With DFT-PBEsol, we obtain for cubic perovskite barium metasilicate a volume of the conventional unit cell (Z = 1) of 53.82 Å³.
Calculations on rhombohedral boron monosulfide in R-3m with DFT-HSE06 yield a volume of the conventional unit cell (hexagonal axes, 12 atoms) of 192.4 Å³.
With DFT-r2SCAN, we obtain for orthorhombic K2CuNbS4 in Fddd a volume of the conventional unit cell of 1703 Å³ and a number of formula units Z of 8.
With optB86b-vdW, we obtain for PtIrSi in P4/nmm a volume of the conventional unit cell (6 atoms) of 90.14 Å³.
Calculations on trigonal CaIrPtO6 in P312 with DFT-r2SCAN yield a volume of the conventional unit cell of 116.2 Å³ and a number of atoms in the cell of 9.
With SevenNet-l3i5 (machine-learned potential), we obtain for HfNbO4 in P-4m2 a volume of the conventional unit cell (6 atoms) of 67.79 Å³ and a volume per atom of 11.30 Å³.
With r2SCAN+rVV10, we obtain for tetragonal Pb6CdTe7 in I4/mmm a volume of the conventional unit cell (28 atoms) of 932.5 Å³.
Calculations on monoclinic C2H6Br2S in P2_1/c with r2SCAN+rVV10 yield a volume of the conventional unit cell of 598.0 Å³ and a number of atoms in the cell of 44.
Calculations on YSF in P63/mmc with r2SCAN+rVV10 yield a volume of the conventional unit cell of 234.8 Å³, a number of formula units Z of 4 and a volume per atom of 19.57 Å³.
Calculations on trigonal Sc2RhO5 in P-3c1 with DFT-r2SCAN yield a volume of the conventional unit cell of 528.5 Å³ and a number of formula units Z of 6.
With DFT-PBEsol, we obtain for rhombohedral Li2TaNbO6 in R3 a volume of the conventional unit cell (hexagonal axes) of 314.8 Å³ and a number of formula units Z of 3.
Calculations on rhombohedral ordered Mg0.8Zn0.2Se in R3m with HSEsol yield a volume of the conventional unit cell (hexagonal axes, 30 atoms) of 753.9 Å³.
Calculations on tetragonal Mg2HfMoCo4 in P4/mmm with DFT-r2SCAN yield a volume of the conventional unit cell (8 atoms) of 112.0 Å³.
Calculations on BaCdC2O6 in R-3m with PBEsol+D3(BJ) yield a volume of the conventional unit cell (hexagonal axes) of 399.2 Å³ and a number of atoms in the cell of 30.
Calculations on monoclinic Mg3B10 in C2/m with DFT-r2SCAN yield a volume of the conventional unit cell (Z = 2) of 248.8 Å³.
Calculations on chalcopyrite AgGaSe2 in I-42d with SOGGA yield a volume of the conventional unit cell of 383.8 Å³ and a number of atoms in the cell of 16.
Calculations on ordered Hf0.5Zr0.5O2 in P2_1/c with CHGNet 0.3.0 (machine-learned potential) yield a volume of the conventional unit cell of 156.3 Å³ and a number of atoms in the cell of 12.
With DFT-PBE, we obtain for L21 SmAu2In a volume of the conventional unit cell of 355.8 Å³, a number of atoms in the cell of 16 and a volume per atom of 22.24 Å³.
With DFT-PBEsol, we obtain for tetragonal TaTiNb4Ge4 in P4/m a volume of the conventional unit cell (Z = 1) of 162.0 Å³.
Calculations on C40 vanadium disilicide in P6_222 with PET-MAD-S 1.6 (machine-learned potential) yield a volume of the conventional unit cell (9 atoms) of 111.3 Å³.
Calculations on tetragonal InGa2 in I4_1/amd with DFT-HSE06 yield a volume of the conventional unit cell of 259.9 Å³ and a number of atoms in the cell of 12.
Calculations on orthorhombic RePt2 in Immm with DFT-r2SCAN yield a volume of the conventional unit cell (Z = 2) of 89.10 Å³.
Calculations on trigonal ZrTa in P-3m1 with DFT-PBE yield a volume of the conventional unit cell of 82.62 Å³ and a number of atoms in the cell of 4.
Calculations on body-centered cubic tantalum with DFT-PBEsol yield a volume of the conventional unit cell (2 atoms) of 35.39 Å³ and a volume per atom of 17.69 Å³.